Calculated properties

Calculations on Ca2Bi12Se21 in R-3 with r2SCAN+rVV10 yield a crystal density of 7.03 g/cm3, a decomposition energy ΔEd (compound minus competing phases) of 48 meV atom⁻¹, a cohesive energy of the solid of 3.22 eV atom⁻¹ and a density of states at the Fermi level of 0.35 per eV per atom. Calculations on LiTl2AgTe4 in I-4 with r2SCAN shifted to the HSE06 gap+SOC yield a static index of refraction (electronic only) of 3.46, a high-frequency dielectric constant of 12.0, a n at 589 nm of 3.08, a long-wavelength birefringence of 0.055, an optical anisotropy Δn (589 nm) of 0.009 and a direct-transition absorption onset at α = 1 × 10⁴ cm⁻¹ of 0.56 eV. Calculations on LaRhPtIn in P-3m1 with r2SCAN yield a total DOS at the Fermi energy calculated with SOC of 0.52 per eV per atom. With r2SCAN+U shifted to the HSE06 gap, we obtain for K3FeO3 in C2/m a refractive index at 589 nm at 33° to the c axis of 1.70, a refractive index n along [010] at λ = 589 nm of 1.78 and a refractive index for 589 nm light polarised at an angle of 45° to the a-axis of 1.81. Calculations on Ti8RhCu3 in P4/mmm with r2SCAN yield an absorption cross section per unit volume of a small sphere in water from 400 to 700 nm of 15 μm²/μm³ and an absorption cross section per unit volume of a small sphere in water from 700 to 1350 nm of 4.0 μm²/μm³. Calculations on TaCuGe (001) in Pnma (thickness t = 11.1 Å) with HSE12s+SOC (remark: doubtful: it includes the strain energy of another functional's geometry) yield a surface energy γ of 2.17 J/m². Calculations on Fe13Ge2 in C2/m with a learned potential, at 300 K with vibrations, on a structure that the potential relaxed and DFT didn't yield a vibrationally corrected equilibrium volume at 300 K (machine learning interatomic potential) of 11.87 Å^3/atom. With r2SCAN, we obtain for UPdGe in Pnma a magnetic moment per atom of 0.00 μB/atom.